Calculated properties

- VNbZnCdO7 in P1, #1: AM05 volume of the conventional unit cell 151.8 Å³, number of formula units Z 1
- TiNdGe in P4/nmm, #129: r²SCAN unit-cell volume 136.1 Å³, number of formula units Z 2
- ordered Mg0.5Hg0.5SiP2 in I-4, #82: r²SCAN unit cell volume (16 atoms) 335.0 Å³
- Cd5Zn2S6Se in R3m: r²SCAN unit cell volume (hexagonal axes, Z = 3) 1016 Å³